crystal; symmetry; system; method; remark; γ [mJ/(mol K²)]
CrAl12; -; slab cut parallel to the (001) plane, about 8 Å thick, with Si for the outermost Al; PBEsol+DMFT; -; 16.72
orthorhombic TiCuAl4; Cmmm, #65; -; PBEsol+DMFT; -; 8.856
hexagonal Zr3Ir2RhAl3; P-62m, #189; -; PBEsol+DMFT; -; 10.719
orthorhombic Zr2Ti2Fe2As3; Amm2, #38; -; PBEsol+DMFT; -; 29.034
orthorhombic W2Co2Ni3; Cmmm, #65; -; PBEsol+DMFT; -; 55.153
orthorhombic Sc2PdAuGa4; Amm2, #38; -; PBEsol+DMFT; -; 4.896
Co6CuPd; Pmm2; -; PBEsol+DMFT; -; 138.16
tetragonal LaCu2O4; I41/a, #88; -; PBEsol+DMFT; -; 13.888
A15 Mo3Al; Pm-3n, #223; -; PBEsol+DMFT; -; 4.452
tetragonal HfTiCu3; P4mm, #99; -; PBEsol+DMFT; -; 9.170
YNiO3; Pnma; -; PBEsol+DMFT; -; 12.970
Mo3Rh; Pm-3n; -; PBEsol+DMFT; -; 15.056
TiTaCo3Cu; R3m; -; PBEsol+DMFT; -; 22.788
monoclinic W2NbC2Si; Cm, #8; -; PBEsol+DMFT; -; 8.634
tetragonal Ir4Rh4Zn4Al3In; P-42m, #111; -; PBEsol+DMFT; -; 10.90
monoclinic La4CuO7; C2/m, #12; +0.8% uniaxial strain along [100]; PBEsol+DMFT; -; 2.53
MoSn3Se8; -; 2D slab; PBEsol+DMFT; not the ground state; 55.99
cubic LiTaCoGa (110) surface; F-43m, #216; 4.1 Å film; PBEsol+DMFT; -; 13.800
tetragonal BaPd2SnSb; P4/nmm, #129; -; PBEsol+DMFT; -; 6.170
cubic ScHfIrCo (110) surface; F-43m, #216; 9.0 Å film; PBEsol+DMFT; -; 8.724
trigonal BaIrRhO6; P312, #149; -0.5% uniaxial strain along [0001]; PBEsol+DMFT; -; 8.190
SrPdSb; -; slab cut parallel to the (11-20) plane, about 9 Å thick (on the ordered crystal's own axes), with As for the outermost Sb; PBEsol+DMFT; -; 6.063
tetragonal MoCo8; I4/mmm, #139; -; PBEsol+DMFT; -; 71.577
VSn2; I4/mcm; -; PBEsol+DMFT; -; 9.375
L12 NiPt3; Pm-3m; -; PBEsol+DMFT; -; 27.672
orthorhombic BaVS3; C2221, #20; -; PBEsol+DMFT; -; 36.860
tetragonal TiAg5; P4/mmm, #123; on the lattice of HfAg5; PBEsol+DMFT; -; 16.074
cubic MoNi7; Fm-3m, #225; -4.5% biaxial strain in the (001) plane, other dimensions held; PBEsol+DMFT; -; 24.416
cubic Laves phase ZrCo2; -; -; PBEsol+DMFT; -; 13.170
orthorhombic BaSrCu3O5; Amm2, #38; -; PBEsol+DMFT; -; 11.13
orthorhombic TiCoP (010) surface; Pnma, #62; 5.3 Å film; PBEsol+DMFT; -; 7.257
tetragonal CoCu8 (001) surface; I4/mmm, #139; 3.6 Å film; PBEsol+DMFT; -; 14.715